DFT results

[r2SCAN meta-GGA] Al2CrS4 in Imma: states at the Fermi level per eV per atom of its element (Al 3p) = 0.021, states at the Fermi level per eV per atom of its element (Cr 3d) = 0.23, states at the Fermi level per eV per atom of its element (S 3p) = 0.032
[r2SCAN meta-GGA] Pt4TiHf3 in Pm: mean Bader charge (Hf) = 1.84 e, mean Bader charge (Ti) = 1.58 e, mean Bader charge (Pt) = -1.77 e
[HSE06 hybrid DFT] Zr2P2O in C2/m, biaxially strained by -2% in the (100) plane: calculated band gap = 0.0 eV
[r2SCAN + SOC] YAsSe in Pnma (remark: The undoped crystal's own electrons and holes change the coefficient by 10 μV/K or more up to 10¹⁹ per cm³ at 300 K, up to 10²⁰ at 600 K and up to 10²⁰ at 900 K, and the second set's often at heavier doping and lower temperature too. Those values, of which some even have their sign reversed, hang on the gap, and on giving electrons and holes the same relaxation time. r2SCAN usually makes a gap too narrow): undoped carriers of each sign (300 K) = 2e+18 per cm³, undoped carriers of each sign (600 K) = 1.3e+19 per cm³, undoped carriers of each sign (900 K) = 4e+19 per cm³
[DFT-LDA] Ga2GeTe in I-42d, biaxially strained by +3% in the (001) plane: volume = 26 Å³ per atom
[r2SCAN meta-GGA] PtF4 in Fdd2: strongest Raman line = 565 cm-1, strongest Raman line percent of area = 32, strongest Raman line efficiency = 1400 ×10⁻⁹ per cm per sr, total Raman efficiency = 4400 ×10⁻⁹ per cm per sr, mean electronic permittivity = 3.61
[r2SCAN+rVV10] Bi2TeS5 in Cmcm: hole density of states mass = 1.8 m_e, effective density of valence states at 300 K = 6.2e+19 per cm³, distance to the next valence band = 0.00 eV
[r2SCAN meta-GGA] V2ZnO6 in C2/m, (201)-oriented surface: surface energy = 0.5 J/m²
[r2SCAN meta-GGA] Zr10Al3N16 in R-3m: formation energy = -1.6 eV per atom
[r2SCAN+U] TiMnF6 in R-3: bulk over shear modulus = 0.63, longitudinal sound speed = 3.61 km/s, transverse sound speed = 2.58 km/s, mean sound speed = 2.79 km/s, Debye temperature = 345 K, minimum lattice thermal conductivity = 0.84 W/(m K)
[r2SCAN+rVV10] FeSrP in P4/nmm: log moment slope with log volume = 0.57, hydrostatic bulk modulus = 36.3 GPa
[r2SCAN+rVV10] platinum disulfide/PtSSe heterobilayer: binding energy = 14.92 meV/Å², spacing = 3.39 Å, interface dipole = 0.102 eV
[r2SCAN meta-GGA] Hf2NiGe2 in C2/m: interband ε2 (0.5 eV) = 59, interband ε2 (0.75 eV) = 35, interband ε2 (1 eV) = 29, interband ε2 (1.25 eV) = 22, interband ε2 (1.5 eV) = 21, interband ε2 (2 eV) = 21
[DFT (PBEsol)] K4CsH5 in C2/m, biaxially strained by -0.5% in the (001) plane: lowest optical phonon at the zone centre (negative if imaginary) = 46.39 cm⁻¹, mean electronic relative permittivity = 2.983, long-wavelength refractive index (mean over directions) = 1.727
[r2SCAN+rVV10 shifted to the HSE06 gap] In2Cu2Te3S in C2: calculated onset above band gap = 0.04 eV, onset of direct absorption at 10 per μm = 2.02 eV, direct absorption at 589 nm = 13 per μm, efficiency of an ideal solar cell 0.5 μm thick by direct absorption = 29.9 %
[r2SCAN meta-GGA] La2Cu4InAl3 in P-4m2: unscreened plasma energy of free electrons = 4.74 eV, least unscreened plasma energy over polarisations = 4.24 eV, lowest plasmon = 12.78 eV, plasmonic quality −ε1/ε2 at 633 nm = 0.05, sunlight absorbed by an opaque piece = 38 %, daylight through a 10 nm film = 32 %
[r2SCAN+rVV10] BeGdCsTe3 in Cmcm: sizes of spin moments (with spin-orbit coupling, Gd) = 6.99 μB
[r2SCAN+rVV10] fluorite-type barium fluoride (110)–nickel (001) interface (remark: this method failed a lab check: a work of adhesion's change between two substrates): work of separation = 0.59 J/m², work of adhesion (at most twice the metal's surface energy) = 0.59 J/m², contact angle = 143 degrees
[r2SCAN meta-GGA] MgPtO3 in R-3, temperature: 300: lattice thermal conductivity in its best direction at 300 K by the Boltzmann equation in r2SCAN = 24.73 W/(m K), mean lattice thermal conductivity with one isotope of each element at 300 K by the Boltzmann equation in r2SCAN = 21.28 W/(m K), share of the heat-carrying phonons' scattering that is by four-phonon collisions at 300 K by the Boltzmann equation in r2SCAN = 4.3 %, free path beyond which half of the heat is carried at 300 K by the Boltzmann equation in r2SCAN = 73.6 nm, lattice thermal conductivity along a at 300 K by the Boltzmann equation in r2SCAN = 24.73 W/(m K), lattice thermal conductivity along b at 300 K by the Boltzmann equation in r2SCAN = 24.73 W/(m K)
[SCAN] GaY2 in I4/mmm: formation energy = -0.5 eV per atom
[HSE06 + SOC] vendidaite (Al2(SO4)(OH)3Cl·6H2O), conduction-band electrons: highest power factor over relaxation time (300 K) = 2.9 ×10¹⁰ W/(m K² s), highest power factor over relaxation time (600 K) = 8.2 ×10¹⁰ W/(m K² s), highest power factor over relaxation time (900 K) = 15 ×10¹⁰ W/(m K² s)
[r2SCAN meta-GGA] Cr2MnNi9 in P4/mmm: plasma frequency = 3.68 eV, rms Fermi velocity = 2.32 ×10⁵ m/s, resistivity times mean free path = 9.83 ×10⁻¹⁶ Ω m², lowest plasma frequency = 3.39 eV, highest plasma frequency = 3.82 eV, resistivity times mean free path along best axis = 9.09 ×10⁻¹⁶ Ω m²
[r2SCAN+rVV10 with HSE06 band edges] Al2Cu2Te3Se in C2, Si atom occupying an Al lattice site (Si_Al), at the defect's most favorable μ limit: formation energy with Fermi level at valence band top (charge +1) = 0.11 eV, formation energy with Fermi level at valence band top (charge 0) = 1.43 eV, formation energy with Fermi level at valence band top (charge -1) = 2.75 eV, formation energy with Fermi level at valence band top (charge -2) = 5.18 eV, formation energy with Fermi level at valence band top (charge -3) = 7.28 eV
[r2SCAN meta-GGA] Ga2AuPd8 in C2/m: formation energy = -0.4 eV per atom